Calculated properties

When Nb2CSb2 (space group R-3m) is calculated with vdW-DF-cx, the unit cell volume (hexagonal axes) is 289.8 Å³, the number of formula units Z is 3 and the volume per atom is 19.32 Å³.
When GdAgPb (space group P63/mmc) is calculated with PBE, the unit cell volume is 153.3 Å³ and the number of formula units Z is 2.
When Cu2HfTe3 (space group C2/m) is calculated with PBE, the unit cell volume (Z = 4) is 610.1 Å³.
When NaSbO3 (space group P4/mbm) is calculated with r2SCAN, the cell volume V (Z = 2) is 115.0 Å³.